First-principles data

## BaAg$_2$SiTe$_4$ [I222, No. 23]
r2SCAN+rVV10 results
volume of the conventional unit cell (Z = 2): 506.2 Å³

## Rb$_3$Sc$_2$InS$_6$ [C2/m, No. 12]
r2SCAN+rVV10 results
unit cell volume: 585.1 Å³
number of atoms in the cell: 24

## MoRuSi [F-43m, No. 216]
PET-OMAD-S (machine-learned potential) results
volume of the unit cell: 190.2 Å³
number of atoms in the cell: 12
volume per atom: 15.85 Å³

## ZrFe3Co8Al4 [Pm-3m]
DFT-r2SCAN results
unit cell volume (Z = 1): 191.0 Å³

## BaTaAg [Cmmm]
DFT-r2SCAN results
unit cell volume (Z = 52): 4753 Å³
volume per atom: 30.47 Å³

## BC$_2$N [R3m, No. 160]
DFT-HSE06 results
volume of the unit cell (hexagonal axes): 69.00 Å³
number of formula units Z: 3

## Ta$_2$Nb$_3$Pt [Cmmm, No. 65]
MACE-MPA-0 (machine-learned potential) results
unit cell volume: 213.6 Å³
number of atoms in the cell: 12
volume per atom: 17.80 Å³

## sulvanite Cu3NbSe4 [P-43m]
PET-MAD-S 1.6 (machine-learned potential) results
unit cell volume (8 atoms): 182.3 Å³

## 1T-titanium diselenide
rev-vdW-DF2 results
conventional cell volume: 65.62 Å³
number of formula units Z: 1

## Ba6ZrO8 [Fm-3m]
SevenNet-l3i5 (machine-learned potential) results
volume of the conventional unit cell (60 atoms): 1299 Å³

## Ta$_3$CdN [Cmcm, No. 63]
DFT-PBEsol results
unit cell volume (Z = 4): 306.4 Å³

## sinoite (disilicon dinitride oxide)
r2SCANh results
unit cell volume (20 atoms): 236.0 Å³

## RuN2 [Pnnm]
DFT-PBEsol results
unit cell volume: 52.74 Å³
number of atoms in the cell: 6

## ordered Ga$_{0.5}$Al$_{0.5}$Sb [R3m, No. 160]
revTPSS results
unit cell volume (hexagonal axes): 698.8 Å³
number of atoms in the cell: 24

## Zn$_2$GeSiAs$_4$ [I-4, No. 82]
DFT-r2SCAN results
unit-cell volume (16 atoms): 351.8 Å³

## ordered Mg$_{0.8}$Zn$_{0.2}$Se [C2/m, No. 12]
DFT-PBEsol results
cell volume: 408.2 Å³
number of atoms in the cell: 20
volume per atom: 20.41 Å³

## SrScRhS$_4$ [P2$_1$/m, No. 11]
DFT-r2SCAN results
volume of the conventional unit cell (Z = 2): 313.0 Å³

## AgCuCoSn [F-43m, No. 216]
DFT-PBEsol results
cell volume (16 atoms): 234.1 Å³

## Pu$_2$AsP [P4/mmm, No. 123]
DFT-r2SCAN results
volume of the conventional unit cell: 98.44 Å³
number of formula units Z: 1

## MnTe [P63/mmc]
r2SCAN+rVV10 results
conventional cell volume (Z = 4): 193.4 Å³
volume per atom: 24.17 Å³

## ScCr(BO$_3$)$_2$ [R-3, No. 148]
r2SCAN+U results
unit cell volume (hexagonal axes, 30 atoms): 280.2 Å³
volume per atom: 9.340 Å³

## In4SbP3 [P-43m]
PBE+D3 results
volume of the unit cell: 228.9 Å³
number of formula units Z: 1

## Bi$_3$Ge$_6$MoO$_{18}$ [P3, No. 143]
r2SCANh results
conventional cell volume: 405.7 Å³
number of atoms in the cell: 28

## C14 YOs$_2$
PET-OMat (a learned potential that was trained on PBE), at its own relaxed structure and not DFT's results
volume of the conventional unit cell (Z = 4): 217.9 Å³
volume per atom: 18.16 Å³